DFT (PBEsol) run on Ba2ZnBi2 in Cmc21, orthorhombic finished: unit cell volume (Z = 4) = 738.0 Å³, volume per atom = 36.90 Å³
r2SCAN+rVV10 run on CdZnSb2 in P212121, orthorhombic finished: unit cell volume (16 atoms) = 422.4 Å³
DFT (PBE) run on ErFe2RhGe2 in Cmmm, orthorhombic finished: cell volume = 186.8 Å³, number of formula units Z = 2
DFT (PBE) run on Ba2TiPbO6 in Fm-3m finished: volume of the conventional unit cell = 586.0 Å³, number of formula units Z = 4
DFT (r2SCAN) run on In2BAs3 in Imm2, orthorhombic finished: cell volume (12 atoms) = 273.5 Å³, volume per atom = 22.79 Å³
DFT (r2SCAN) run on Ce2Ni2Zn in Immm, orthorhombic finished: unit cell volume = 186.6 Å³, number of formula units Z = 2
PET-MAD-S 1.6 (machine-learned potential) run on SrHg2As2 in R-3m finished: unit cell volume (hexagonal axes, Z = 3) = 427.2 Å³
r2SCAN+rVV10 run on Cs6AgAu2Br3 in C2/m finished: cell volume = 1136 Å³, number of formula units Z = 2
r2SCAN+rVV10 run on C10H8O5 in P-1, triclinic finished: cell volume (46 atoms) = 444.8 Å³
PET-MAD-S 1.6 (machine-learned potential) run on chalcopyrite ZnSnP2 in I-42d finished: cell volume = 362.9 Å³, number of formula units Z = 4
r2SCAN+U run on TlCrF3 in I4/mcm finished: volume of the unit cell (20 atoms) = 307.4 Å³, volume per atom = 15.37 Å³
DFT (r2SCAN) run on Sr2MgPb2O7 in P-421m, tetragonal finished: cell volume V = 417.5 Å³, number of formula units Z = 2